Simulation summary

Q: What does r2SCAN+rVV10 give for BaSrBe4N4 in P4/nbm?
A: The net moment is 0.00 μB/formula unit.

Task: estimate the r2SCAN+SOC result for Fe5Sn in P-3m1.
Answer: net moment 13.16 μB/formula unit

Q: What does DFT (r2SCAN) give for Ni27GeSi26 in Pm-3m?
A: The magnetic moment is 0.00 μB/formula unit.

Task: estimate the DFT (r2SCAN) result for MnNi5S in P4/mmm.
Answer: total magnetic moment per formula unit 0.00 Bohr magnetons

Q: What does DFT (r2SCAN) give for CaMn2O3 in Cmmm (remark: another spin order may be lower)?
A: The magnetic moment per formula unit is 7.6 μB.

Q: What does DFT (r2SCAN) give for Al2VO5 in I4_1/amd?
A: The total magnetic moment is 0.00 μB/formula unit.

Q: What does DFT (PBE) give for D022 TaPd3?
A: The total magnetic moment per formula unit is 0.00 μB.

Q: What does DFT (r2SCAN) give for Mn6O7F5 in Cm (remark: other calculations of this phase find no net moment)?
A: The magnetic moment is 22.99 μB per formula unit.

Q: What does vdW-DF-cx give for Mg2IrO4 in P2/m?
A: The total magnetic moment per formula unit is 0.00 μB.

Q: What does vdW-DF-cx give for NbO2Br in Ama2?
A: The total magnetic moment is 0.00 μB per formula unit.

Q: What does DFT (r2SCAN) give for LiCaN in Pnma?
A: The net moment per formula unit is 0.00 μB.

Task: estimate the DFT (r2SCAN) result for NdScSb in I4/mmm (remark: 4f moments left out).
Answer: magnetic moment per formula unit 0.00 μB

Q: What does DFT (r2SCAN) give for FeSi-type manganese monosilicide?
A: The magnetic moment is 2.0 μB per formula unit.

Task: estimate the DFT (r2SCAN) result for Mn2AlSn3Si3 in I4mm.
Answer: magnetic moment 0.00 μB/formula unit

Task: estimate the DFT (r2SCAN) result for CaCoCrVSe6 in P312.
Answer: net moment 4.05 μB/formula unit

Q: What does BEEF-vdW give for C15 TaV2 in Fd-3m?
A: The total magnetic moment is 0.00 μB/formula unit.

Q: What does DFT-LDA give for CoCu3Al in I4mm (remark: another spin order may be lower)?
A: The total magnetic moment is 1.43 μB/formula unit.

Task: estimate the r2SCAN+U result for Fe2GeO5 in I4_1/amd.
Answer: total spin moment 0.00 μB per formula unit

Q: What does r2SCAN+U give for LaNi2NO5 in P-1 (remark: the magnetic order is undecided)?
A: The magnetic moment is 0.00 μB per formula unit.

Q: What does DFT (r2SCAN) give for ZrCoPd2 in Pm (remark: the magnetic order is undecided)?
A: The magnetic moment is 1.34 μB/formula unit.

Task: estimate the DFT (r2SCAN) result for TiRu2Te in Fm-3m.
Answer: total spin moment 1.8 μB/formula unit

Q: What does DFT (PBEsol) give for NdPt3 in Pm-3m (remark: other calculations of this phase find no net moment)?
A: The total spin moment per formula unit is 2.73 μB.

Task: estimate the DFT (PBE) result for Co2PtNi5 in Cmmm (remark: another spin order may be lower).
Answer: magnetic moment 7.15 μB per formula unit

Task: estimate the DFT (r2SCAN) result for Sc3VPt12 in P4/mmm.
Answer: magnetic moment 0.00 μB/formula unit